Simulation summary

- HfZr2FeCu2Al3 in Amm2, (100) facet, Cu2Al3 termination above HfZr2Fe and, on the other side, HfZr2Fe termination above Cu2Al3: r²SCAN averaged surface energy E_surf 2.08 J m-2, half the trace of the mean surface stress tensor (tensile positive) 0.7 N/m
- YRuZn in Imma: r²SCAN Vzz(Zn) 7.14 ×10²¹ V/m², zinc electric field gradient (EFG) asymmetry parameter 0.92, Zn NQCC (absolute value) 21.1 MHz, maximum zinc nuclear quadrupole resonance (NQR) frequency 5.65 MHz